MnCdH2Cl8 in C2/m
functional: r2SCAN+U+rVV10
energy above the ground-state hull: 35 meV atom⁻¹
mass per unit volume: 2.88 g cm⁻³

BiMg2O6P in Cmcm
functional: r2SCAN meta-GGA
energy above the ground-state hull: 0.0 meV atom⁻¹
E_coh per atom: 5.11 eV atom⁻¹
mass per unit volume: 5.19 g cm⁻³
ΔEf with SOC: -2.453 eV atom⁻¹

C14H15ClN2O2S in P-1
functional: r2SCAN+rVV10
energy above the ground-state hull: 210 meV atom⁻¹
E_coh per atom: 4.83 eV atom⁻¹
mass per unit volume: 1.46 g cm⁻³

Mo3FrO8 in P-3m1
functional: r2SCAN+U
energy above the ground-state hull: 0.0 meV atom⁻¹
mass per unit volume: 4.32 g cm⁻³
ΔEf with SOC: -2.066 eV atom⁻¹

CaKCsH4 in I4mm
functional: r2SCAN meta-GGA
energy above the ground-state hull: 26 meV atom⁻¹
E_coh per atom: 2.28 eV atom⁻¹
mass per unit volume: 2.37 g cm⁻³

C8H6CrO3 in P21/c
functional: r2SCAN+rVV10
energy above the ground-state hull: 389 meV atom⁻¹
E_coh per atom: 5.17 eV atom⁻¹
mass per unit volume: 1.78 g cm⁻³

CuZnGe2O6 in C2/c
functional: r2SCAN+U
energy above the ground-state hull: 47 meV atom⁻¹
mass per unit volume: 5.43 g cm⁻³

ScMgAgF6 in P-31c
functional: r2SCAN meta-GGA
energy above the ground-state hull: 52 meV atom⁻¹
E_coh per atom: 4.92 eV atom⁻¹
mass per unit volume: 3.83 g cm⁻³

Ti6LaO12 in Cm
functional: r2SCAN+U
energy above the ground-state hull: 62 meV atom⁻¹
mass per unit volume: 4.64 g cm⁻³

ThI3Cl in C2/m
functional: r2SCAN+rVV10
energy above the ground-state hull: 59 meV atom⁻¹
E_coh per atom: 4.05 eV atom⁻¹
mass per unit volume: 5.12 g cm⁻³
ΔEf with SOC: -1.634 eV atom⁻¹

AmBiO3 in C2/m
functional: r2SCAN meta-GGA
energy above the ground-state hull: 50 meV atom⁻¹
E_coh per atom: 4.86 eV atom⁻¹
mass per unit volume: 9.79 g cm⁻³
ΔEf with SOC: -2.199 eV atom⁻¹

CrTlS2 in R3m
functional: r2SCAN meta-GGA
energy above the ground-state hull: 10 meV atom⁻¹
E_coh per atom: 3.71 eV atom⁻¹
mass per unit volume: 6.42 g cm⁻³
ΔEf with SOC: -0.805 eV atom⁻¹

C12H12Cl4Cu2N6 in C2/c
functional: r2SCAN+rVV10
energy above the ground-state hull: 215 meV atom⁻¹
E_coh per atom: 4.70 eV atom⁻¹
mass per unit volume: 2.06 g cm⁻³

Li3AtCl2 in Imm2
functional: r2SCAN meta-GGA
energy above the ground-state hull: 30 meV atom⁻¹
mass per unit volume: 3.35 g cm⁻³
ΔEf with SOC: -1.698 eV atom⁻¹

BiPaS3 in P21/m
functional: r2SCAN+rVV10
energy above the ground-state hull: 44 meV atom⁻¹
E_coh per atom: 5.00 eV atom⁻¹
mass per unit volume: 7.23 g cm⁻³
ΔEf with SOC: -1.281 eV atom⁻¹

Tl6TeI2Cl2 in C2/m
functional: r2SCAN+rVV10
energy above the ground-state hull: 61 meV atom⁻¹
E_coh per atom: 2.76 eV atom⁻¹
mass per unit volume: 7.10 g cm⁻³
ΔEf with SOC: -0.669 eV atom⁻¹

PuPbLiCl6 in P-31c
functional: r2SCAN+U
energy above the ground-state hull: 35 meV atom⁻¹
mass per unit volume: 4.42 g cm⁻³